First-principles data

At the r²SCAN+rVV10 level, Pnma NiSi(001) on C2/c CaAl4O7(110) shows a closest atomic contact across the interface of 1.68 Å and an interfacial dipole of 1.64 eV.
At the r²SCAN+rVV10 level, LaY2Bi2 [P4/mbm, No. 127] (remark: metallic, and in good metals electrons carry most of the heat) shows a ratio of bulk modulus to shear modulus of 1.55, a longitudinal sound velocity of 3.71 km s⁻¹, a S-wave velocity VS of 2.18 km s⁻¹, an average sound velocity of 2.42 km s⁻¹, a Debye temperature of 230 K and a glass limit of κ_lat of 0.46 W m⁻¹ K⁻¹.
At the r2SCAN meta-GGA level, the (100) facet of Pd4AgSn [C2/m, No. 12] (8.4 Å thin film) shows a DOS near EF (about ±0.2 eV) of 0.413 states/eV per atom.
According to GFN1-xTB (tight binding), Al8NP7 [P-4m2] has a frequency of the lowest Γ-point optical mode (negative values denote imaginary frequencies) of 104.5 cm^-1.
At the DFT-LDA level, ordered Sr0.5Ca0.5NbO3 [Pmn2_1, No. 31] (under uniaxial strain of +2.25% in the [010] direction) shows a DOS near EF (about ±0.4 eV) of 0.302 states/eV per atom.
At the r²SCAN+rVV10 level, the (210) facet of GeTe3 [P4/mmm, No. 123] (remark: perhaps lowered by a distortion) shows a surface energy σ of 0.3 J/m².
According to r²SCANh, Cs2PbO2 [P-1, No. 2] (remark: without LO-TO splitting) has a highest Γ-point phonon frequency of 510 cm^-1.
At the r²SCAN+rVV10 level, SnGe2F6 [C2/c, No. 15] (remark: has imaginary modes) shows a most negative vibrational frequency of the lattice of -15 cm^-1, a max. phonon frequency of 583 cm^-1 and a highest zone-centre LO frequency of 580 cm^-1.